DFT results

SrRhBi [P21/m], (010) surface, 11.3 Å film by TM => work function 3.41 eV
aluminum arsenite (AlAsO3) [Pnma, no. 62] by hybrid DFT (HSE06) => E (HSE06) 269 GPa, shear modulus 110 GPa, volumetric elastic modulus 166 GPa, lowest shear modulus over all planes and directions 85.5 GPa, linear-to-volume compressibility ratio β_min/β_V 30.9 %
Rb2KScF6 [I4/m], holes by r²SCAN+SOC (remark: The holes are so heavy that they may hop rather than move in bands, which the calculation assumes) => Seebeck coefficient S at T = 300 K and doping concentration 1e+18 cm⁻³ 841 μV/K, Seebeck coefficient S at T = 300 K and doping concentration 1e+19 cm⁻³ 643 μV/K, Seebeck coefficient S at T = 300 K and doping concentration 1e+20 cm⁻³ 444 μV/K, Seebeck coefficient S at T = 300 K and doping concentration 1e+21 cm⁻³ 246 μV/K
lead iron tungsten oxide Pb2FeWO6 [Fm-3m, no. 225], on the lattice of Ba2FeWO6 by PET-OMat-S (machine-learned potential) => frequency of the lowest Γ-point optical mode (negative values denote imaginary frequencies) -133.8 cm⁻¹
A15 V3Ge [Pm-3n] by r²SCAN+D3(BJ) => density of states within about 0.4 eV of the Fermi energy 1.184 states/eV per atom
Heusler MnRu2Si [Fm-3m, no. 225] by DFT (r2SCAN) => interband imaginary permittivity ε″ at 3 eV 22, interband imaginary permittivity ε″ at 5 eV 9.8
Ca2RhPdGa intermetallic [Imm2, no. 44] by DFT (PBEsol) => frequency of the lowest Γ-point optical mode (negative values denote imaginary frequencies) 106.2 cm⁻¹
LaAlTe2 [Pm] by HSE06+SOC => Seebeck coefficient α at 300 K without doping 357 μV/K, Seebeck coefficient α at 600 K without doping 162 μV/K, Seebeck coefficient α at 900 K without doping 93 μV/K
MgPtBi [F-43m] by DFT (r2SCAN) => atomic volume 22.5 A^3/atom
vanadium copper silicide VCuSi [Pnma, no. 62] by DFT (r2SCAN) => Cu–Si nearest-neighbor distance 2.29 Å, V–Si nearest-neighbor distance 2.51 Å
monoclinic cerium disilicate by r²SCAN+U and HSE06 => static dielectric constant ε_0 13.0
InPSeS3 [P1, no. 1], holes by r²SCAN+SOC => highest power factor normalised by the relaxation time at 300 K 9.3 ×10¹⁰ W/(m K² s), highest power factor normalised by the relaxation time at 600 K 22 ×10¹⁰ W/(m K² s), highest power factor normalised by the relaxation time at 900 K 31 ×10¹⁰ W/(m K² s)
In0.1875Al0.5625Ga0.25P/GaP0.5Sb0.5 heterojunction, pseudomorphic on GaAs(001) by HSE06+SOC => band offset CBM(GaP0.5Sb0.5) − CBM(In0.1875Al0.5625Ga0.25P) 0.394 eV, band offset VBM(In0.1875Al0.5625Ga0.25P) − VBM(GaP0.5Sb0.5) -1.11 eV, theoretical E_g(In0.1875Al0.5625Ga0.25P) 1.96 eV, theoretical E_g(GaP0.5Sb0.5) 1.25 eV
SrMg2MoN4 [Pmn21] by hybrid DFT (HSE06) => ε_∞ 4.81, refractive index n 2.19, birefringence 0.038, R (below E_g) 0.140, α_el 15.6 Å³ per formula unit
hafnium zinc carbide Hf3Zn3C [Fd-3m, no. 227] by DFT (r2SCAN) => average Bader volume of Hf 14.7 Å^3, average Bader volume of Zn 17.0 Å^3, average Bader volume of C 14.1 Å^3
RhC2O5 [P1, no. 1] by r²SCAN+rVV10 (remark: the magnetic order is undecided) => net magnetization 0.04 μ_B/atom
NiRhZn6 [Fmmm] by DFT (r2SCAN) => plasma energy ħω_p 5.99 eV, Fermi velocity v_F (rms) 7.37 ×10⁵ m/s, electrical resistivity times electron MFP 10.7 ×10⁻¹⁶ Ω m², minimum unscreened plasma frequency 5.41 eV, plasma frequency along the direction where it is highest 6.28 eV, ρλ product along the best axis 9.53 ×10⁻¹⁶ Ω m²
strontium nitride fluoride (Sr2NF) [Fd-3m, no. 227], V_N by r²SCAN with HSE06 band edges => number of unpaired electrons in the +3 charge state 0.00, number of unpaired electrons in the +2 charge state 1, number of unpaired electrons in the +1 charge state 0.00
yttrium silicide YSi3 [I4/mmm, no. 139] by DFT (r2SCAN) => K_0 93 GPa
strontium calcium zinc nitride SrCa2ZnN [P4/mmm, no. 123] by r²SCAN+rVV10 => Ca–N nearest-neighbor distance 2.44 Å, Sr–N nearest-neighbor distance 2.60 Å, Sr–Zn nearest-neighbor distance 3.45 Å
gadolinium stannate (Gd2Sn2O7) [C2/m, no. 12] by DFT (PBEsol) => formation energy per atom -2.50 eV per atom
NiPd4Pt8Al intermetallic [Amm2, no. 38], (115) surface by DFT (r2SCAN) => E_surf 1.76 J m⁻²
Mg2Ag2TeO6 [C2/m, no. 12] by hybrid DFT (HSE06) => theoretical minimum direct energy gap 2.82 eV
W2Tl6TeO18 [P42/mnm, no. 136] by hybrid DFT (HSE06) => theoretical band gap in the presence of spin-orbit coupling 1.75 eV